Calculated properties

- Mn2CrS3 (No. 15): DFT-r2SCAN current spin polarization along the optimal direction 9 %, largest altermagnetic splitting between spin-up and spin-down bands 0.68 eV, average AM spin splitting 0.226 eV, energy of the lowest non-altermagnetic order relative to the lowest altermagnetic order 12.4 meV per magnetic atom